Simulation summary

With r²SCAN, we obtain for Bi1 Ir1 O4 (P2_1/c) a magnetic moment of 0.00 μB/formula unit.
With r2SCAN+rVV10, we obtain for Sb1 Te4 Th5 (P4/mmm) a magnetic moment of 0.00 μB/formula unit.
Calculations on Ba2 Na2 O6 (C2/m) with r²SCAN yield a magnetic moment of 0.00 μB/formula unit.
Calculations on As6 B1 Ba8 Cl1 Cu4 O32 (Pm) with r2SCAN+U yield a magnetic moment of 0.00 μB/formula unit.
With GGA-PBE, we obtain for Rb2Au3Sb (R3m) a magnetic moment of 0.00 μB/formula unit.
With GGA-PBEsol, we obtain for Fe2 O3 (Ia-3) (remark: doubtful; other calculations of this phase find no net moment) a magnetic moment of 4.22 μB/formula unit.
With GGA-PBEsol, we obtain for Ba4CrCuF12 (C2/m) (remark: another spin order may be lower) a magnetic moment of 3.00 μB/formula unit.
Calculations on Cr2 Fe3 O24 P6 Te1 (R3) with r2SCAN+U yield a magnetic moment of 0.00 μB/formula unit.
Calculations on Ni1 Pt8 (I4/mmm) with HSE yield a magnetic moment of 4.33 μB/formula unit.
Calculations on Ra11 Sb10 (Immm) with r2SCAN+rVV10 yield a magnetic moment of 0.00 μB/formula unit.
With r2SCAN+U, we obtain for Fe1 O6 Sr2 Te1 (P-1) a magnetic moment of 0.00 μB/formula unit.
With DFT-LDA, we obtain for Mo1 O6 Ti1 Zr1 (Cm) (remark: another spin order may be lower) a magnetic moment of 1.87 μB/formula unit.
Calculations on Mg1 Ni1 O3 (R-3) with r2SCAN+rVV10 yield a magnetic moment of 0.00 μB/formula unit.
Calculations on Cr1 Fe2 O8 Si2 (P-1) with r²SCAN yield a magnetic moment of 0.40 μB/formula unit.
Calculations on RbMn2AsS (I4mm) with r2SCAN+rVV10 yield a magnetic moment of 0.00 μB/formula unit.
Calculations on Al1 Ge1 Ir1 Pt1 Te2 (P2_1/c) with r2SCAN+D4 yield a magnetic moment of 0.00 μB/formula unit.
With LAK, we obtain for Ba1 Fe2 Se4 (P6_322) a magnetic moment of 0.00 μB/formula unit.
With r2SCAN+rVV10, we obtain for Au1 Sb1 Te1 (P-1) a magnetic moment of 0.00 μB/formula unit.
Calculations on Li1 Pt1 Sb1 Zn1 (F-43m) with r²SCAN yield a magnetic moment of 0.00 μB/formula unit.
With r2SCAN+rVV10, we obtain for Ba2 F2 Te4 Y3 (P-3m1) a magnetic moment of 0.00 μB/formula unit.
Calculations on Cd1 Ge1 K2 Te4 (I-42m) with r²SCAN yield a magnetic moment of 0.00 μB/formula unit.
With TPSS, we obtain for Co1 Ni1 O5 Sr2 (P4/mmm) (remark: another spin order may be lower) a magnetic moment of 4.01 μB/formula unit.
With r²SCAN, we obtain for Li2 O6 Ru1 Ta1 (Pc) a magnetic moment of 0.00 μB/formula unit.
With r2SCAN+rVV10, we obtain for O2 Sr1 (I4/mmm) a magnetic moment of 0.00 μB/formula unit.